First-principles data

At the GGA-PBEsol level, LaAgOS (space group P4/nmm) shows a lowest zone-center optical phonon frequency (negative if imaginary) of 41.40 cm^-1, a mean coefficient of linear thermal expansion at T = 300 K of 16.10 ppm/°C, a mean Gruneisen parameter ⟨γ⟩ (300 K) of 1.880, a molar heat capacity at constant pressure and 300 K of 93.08 J/(mol K) and an absolute entropy at 298.15 K of 131.64 J/(mol K).
At the r²SCAN level, Na2Li2B2O5 (space group Cmcm) shows a S_vib(50 K) of 9 J/(mol K), a S_vib(100 K) of 41 J/(mol K), a S_vib(200 K) of 113 J/(mol K), a S_vib(298 K) of 177 J/(mol K), a S_vib(600 K) of 323 J/(mol K) and a S_vib(1000 K) of 450 J/(mol K).
According to r2SCAN+U+rVV10, CoSb2S2O4F12 (space group #2) has a constant-volume heat capacity at 50 K of 122 J/(mol K), a constant-volume heat capacity at 100 K of 231 J/(mol K), a constant-volume heat capacity at 200 K of 351 J/(mol K), a constant-volume heat capacity at 298 K of 412 J/(mol K), a constant-volume heat capacity at 600 K of 483 J/(mol K) and a constant-volume heat capacity at 1000 K of 506 J/(mol K).
According to PBEsol+DMFT, Ni3Ag (space group #25) has a γ_el of 91.64 mJ/(mol K²).